When CErN₂NdO₂ in P3m1 is calculated with r²SCAN shifted to the HSE06 gap (remark: 4f levels left out), the onset of direct absorption at 1 per μm is 5.61 eV, the calculated onset above band gap is 0.52 eV, the onset of direct absorption at 10 per μm is 5.81 eV, the direct absorption at 589 nm is 0.00 per μm and the efficiency of an ideal solar cell 0.5 μm thick by direct absorption is 0.0 %.
When Br₅Ta in C2/m is calculated with r²SCAN+rVV10 shifted to the HSE06 gap, the onset of direct absorption at 1 per μm is 3.07 eV, the calculated onset above band gap is 0.16 eV, the onset of direct absorption at 10 per μm is 3.18 eV, the direct absorption at 589 nm is 0.00 per μm and the efficiency of an ideal solar cell 0.5 μm thick by direct absorption is 3.9 %.
We ran r²SCAN shifted to the HSE06 gap on F₆GaNb in R-3 and found that its onset of direct absorption at 1 per μm is 4.26 eV, its calculated onset above band gap is 0.00 eV, its onset of direct absorption at 10 per μm is 4.38 eV, its direct absorption at 589 nm is 0.00 per μm and its efficiency of an ideal solar cell 0.5 μm thick by direct absorption is 0.0 %.
When NNb₂O₅Y in P1 is calculated with r²SCAN shifted to the HSE06 gap, the onset of direct absorption at 1 per μm is 3.65 eV, the calculated onset above band gap is 0.01 eV, the onset of direct absorption at 10 per μm is 4.22 eV, the direct absorption at 589 nm is 0.00 per μm and the efficiency of an ideal solar cell 0.5 μm thick by direct absorption is 0.7 %.
We ran r²SCAN+rVV10 shifted to the HSE06 gap on Cs3OsN3 in P63/m and found that its onset of direct absorption at 1 per μm is 3.44 eV, its calculated onset above band gap is 0.22 eV, its onset of direct absorption at 10 per μm is 4.62 eV, its direct absorption at 589 nm is 0.00 per μm and its efficiency of an ideal solar cell 0.5 μm thick by direct absorption is 1.3 %.
When Sr6ZnNb2O12 in C2/m is calculated with r²SCAN shifted to the HSE06 gap, the onset of direct absorption at 1 per μm is 4.28 eV, the calculated onset above band gap is 0.62 eV, the onset of direct absorption at 10 per μm is 4.98 eV, the direct absorption at 589 nm is 0.00 per μm and the efficiency of an ideal solar cell 0.5 μm thick by direct absorption is 0.0 %.
We ran r²SCAN+rVV10 shifted to the HSE06 gap on Br₈Ca₃Cs₂ in C2/m and found that its onset of direct absorption at 1 per μm is 5.81 eV, its calculated onset above band gap is 0.13 eV, its onset of direct absorption at 10 per μm is 6.49 eV, its direct absorption at 589 nm is 0.00 per μm and its efficiency of an ideal solar cell 0.5 μm thick by direct absorption is 0.0 %.
When Br₄GaK₂Tl in P2/m is calculated with r²SCAN+rVV10 shifted to the HSE06 gap, the onset of direct absorption at 1 per μm is 4.02 eV, the calculated onset above band gap is 0.12 eV, the onset of direct absorption at 10 per μm is 4.59 eV, the direct absorption at 589 nm is 0.00 per μm and the efficiency of an ideal solar cell 0.5 μm thick by direct absorption is 0.0 %.